{"compound": "pyrite-type silicon(IV) oxide", "method": "PBE0", "net magnetic moment per formula unit [μB]": 0.00}
{"compound": "Th2TlC2Te2", "space_group": "P2_1/c", "method": "r2SCAN+rVV10", "magnetic moment [μB per formula unit]": 0.00}
{"compound": "MoMnIr2", "space_group": "P4/mmm", "method": "WC", "net magnetic moment per formula unit [μB]": 1.07}
{"compound": "fluorite-type radium difluoride", "method": "r2SCAN0", "total magnetic moment [μB/formula unit]": 0.00}
{"compound": "K3Tl3CrBr8", "space_group": "C2/m", "method": "r2SCAN+U+rVV10", "net magnetic moment per formula unit [μB]": 4.00}
{"compound": "Mg2Ni3Cu", "space_group": "R-3m", "method": "DFT (r2SCAN)", "net magnetic moment per formula unit [μB]": 0.00}
{"compound": "LiTlNpSe3", "space_group": "Cmcm", "method": "r2SCAN+rVV10", "total magnetic moment [μB per formula unit]": 3.0}
{"compound": "NiMnP2O7", "space_group": "C2", "method": "r2SCAN+U", "magnetic moment per formula unit [μB]": 0.00}